compound, space group, functional, result
rhombohedral Cu4C4N4Se3S, "R3m, no. 160", r2SCAN, "unit cell volume (hexagonal axes, 48 atoms) 905.3 Å³"
monoclinic Hg2Ge2P3As, "C2, no. 5", PBEsol, unit cell volume (16 atoms) 365.0 Å³; volume per atom 22.81 Å³
monoclinic Sr4Ca2SnGeSe8, "C2/m, no. 12", r2SCAN, unit cell volume 908.9 Å³; number of formula units Z 2
tetragonal BaAgPO4, "I-4, no. 82", HSE06, unit cell volume (Z = 2) 268.0 Å³
cubic ZrRu3C, "Pm-3m, no. 221", r2SCAN, unit cell volume (Z = 1) 67.53 Å³
monoclinic Nb2Se5, "C2/m, no. 12", PBEsol, unit cell volume (Z = 16) 2964 Å³
PtPd2CoSi4, Pm, SevenNet-0 (machine-learned potential), unit cell volume 115.6 Å³; number of atoms in the cell 8
hexagonal Hf6PdIn2, "P-62m, no. 189", r2SCAN, unit cell volume 192.0 Å³; number of atoms in the cell 9